| Compound | Space group | Case | Theory | Maximum first-shell Na–neighbour separation r_max [Å] |
|---|---|---|---|---|
| Na₂Ba₂UO₂S₄ | P1̄, triclinic | biaxially strained by +4.5% in the (001) plane | r2SCAN | 2.569 |